| Formula | Symmetry | Case | Method | Remark | Result |
|---|---|---|---|---|---|
| Pt₂SnS₆ | #12 | - | r2SCAN+rVV10 | - | stiffness matrix element C44 58.7 GPa; stiffness matrix element C55 15.6 GPa; stiffness matrix element C66 12.0 GPa; stiffness matrix element C15 1.9 GPa; stiffness matrix element C25 3.7 GPa; stiffness matrix element C35 23.0 GPa |
| Ti3Si5Ge | C2 | - | DFT-HSE06 | - | theoretical electronic band gap 0.0 eV |
| La₂CoNi₅Cu₄ | #65 | - | DFT-HSE06 | doubtful: the average over energy may be far from the value at the Fermi level itself, and can even change the other way | average DOS within approximately ±0.4 eV of the Fermi level 0.272 states/eV per atom |
| Rb2Hg2PdCl8 | C2/m | - | r2SCAN+rVV10 | - | energy above hull (E_hull) 0.0 meV atom⁻¹; E_coh per atom 2.71 eV atom⁻¹; volumetric mass density 4.58 g/cc; ΔE_f with SOC -1.314 eV atom⁻¹ |
| ZrTiBi | #139 | (001)-oriented surface, terminated by Zr over Bi | DFT-r2SCAN | - | E_surf 1.0 J/m2 |
| Cd₃PCl₃ | #62 | - | r2SCAN+rVV10 shifted to the HSE06 gap | - | real part of the refractive index for E ∥ a at 589 nm 2.20; refractive index along the b axis at 589 nm 2.22; n_c(589 nm) 2.26 |
| PbMg₄Se₅ | #44 | at the lattice parameters of PbCd₄Se₅ | DFT-PBEsol | - | static dielectric constant κ 9 |
| BiAlPAs | #115 | at the lattice parameters of TlAlPAs | PET-MAD-S 1.6 (machine-learned potential) | without LO-TO splitting | highest phonon wavenumber at q = 0 (without LO–TO splitting) 435 cm-1 |